Computed values

MnSnO₂Br₂ (Pmm2, no. 25) by vdW-DF-cx -> unit cell volume 121.0 Å³, number of atoms in the cell 6, volume per atom 20.17 Å³
RbCdYCl₆ (P312, no. 149) by HSE06 -> unit cell volume 302.1 Å³, number of formula units Z 1
HfTa₂Nb₂ (C2/m, no. 12) by PET-OMAD-S (machine-learned potential) -> unit cell volume 182.5 Å³, number of formula units Z 2
LiTlSe2 (I-42d) by PBE -> unit cell volume 451.5 Å³, number of formula units Z 4